Calculations on Sr2MgAu (space group R3m) with HSE06 yield a calculated band gap of 0.0 eV.
With PBEsol, we obtain for tetragonal Rh4Ru2Sc3Zr3 (space group No. 139) a calculated band gap of 0.0 eV.
With PBEsol, we obtain for AuRhS2 (space group P2/c) (remark: doubtful: the gap is so narrow that the bands may be crossed or inverted) a calculated band gap of 0.1 eV.
With HSE06, we obtain for triclinic Mo10Ag6O33 (space group No. 2) a calculated band gap of 3.1 eV.
With HSE06, we obtain for V3Mo2Rh (space group P4/mmm) (on the lattice of Ta3Mo2Rh) a calculated band gap of 0.0 eV.
Calculations on rhombohedral MnPb2LiO6 (space group No. 146) with HSE06 yield a calculated band gap of 0.0 eV.
Calculations on tetragonal Ni2Ta5 (space group No. 139) with HISS yield a calculated band gap of 0.0 eV.
With HSE06, we obtain for triclinic Tl4Cs4Te4SeS (space group No. 2) ((001) plane strained biaxially by -1.5%) a calculated band gap of 0.0 eV.
With r2SCAN+U, we obtain for triclinic NbNiYO5 (space group No. 2) a calculated band gap of 2.5 eV.
Calculations on tetragonal SnHf2 (space group No. 139) ((001) plane strained biaxially by +1.5%) with r2SCAN yield a calculated band gap of 0.0 eV.
Calculations on triclinic HfAg2Cs2Se3S (space group No. 1) with HSE06 yield a calculated band gap of 2.8 eV.
Calculations on monoclinic NpNa2K2O4 (space group No. 12) with HSE06 yield a calculated band gap of 1.9 eV.
Calculations on CV2 (space group P-3m1) (+2.4% uniaxial strain along [11-20], other dimensions held) with MS-B86bl yield a calculated band gap of 0.0 eV. Measurements on unstrained VC0.5 (alloy, orthorhombic, Pbcn) find a band gap of 0 eV (a metal, no gap).
Calculations on orthorhombic As2O5 (space group No. 19) with r2SCANh yield a calculated band gap of 3.6 eV.
Calculations on triclinic Mg2Se3O8 (space group No. 2) with HSE06 yield a calculated band gap of 5.2 eV.
Calculations on tetragonal PdO (space group P42/mmc) with HSE06 yield a calculated band gap of 0.9 eV. Experiment gives PdO (P42/mmc) a band gap of 1.0 eV.